Simulation summary

With DFT-PBEsol, we obtain for Ti2NbMoFe2 (space group C2/m) a conventional cell volume of 173.7 Å³ and a number of atoms in the cell of 12.

With DFT (r2SCAN), we obtain for Lu8Si4O19 (space group P1) a unit-cell volume (62 atoms) of 819.0 Å³.

With hybrid DFT (HSE06), we obtain for TiCu2Pd (space group P4/mmm) a conventional cell volume of 56.81 Å³ and a number of formula units Z of 1.

With DFT-PBE, we obtain for hexagonal TaB2 a volume of the conventional unit cell (3 atoms) of 27.69 Å³.

Calculations on RuNi3Si4 (space group R3) with DFT (r2SCAN) yield a unit cell volume (hexagonal axes) of 277.3 Å³, a number of atoms in the cell of 24 and a volume per atom of 11.55 Å³.

With DFT (r2SCAN), we obtain for Hf4MoN2 (space group I4/mmm) a unit cell volume (14 atoms) of 211.0 Å³.

Calculations on ZrSnO4 (space group P2/c) with r2SCAN+rVV10 yield a cell volume V (12 atoms) of 145.3 Å³ and a volume per atom of 12.11 Å³.

With r2SCAN+rVV10, we obtain for Co3TiS5 (space group P-3m1) a cell volume (72 atoms) of 1066 Å³ and a volume per atom of 14.80 Å³.

Calculations on Cu2SnSe2Te (space group Imm2) with r2SCAN+rVV10 yield a unit cell volume (12 atoms) of 294.7 Å³ and a volume per atom of 24.55 Å³.

With hybrid DFT (HSE06), we obtain for Nb2WAl (space group Fm-3m) a unit cell volume (Z = 4) of 267.6 Å³.

With DFT (LDA), we obtain for LiPtInGa (space group F-43m) a conventional cell volume (16 atoms) of 246.7 Å³ and a volume per atom of 15.42 Å³.

With DFT (LDA), we obtain for rock-salt ZrN (space group Fm-3m) a conventional cell volume (Z = 4) of 93.01 Å³.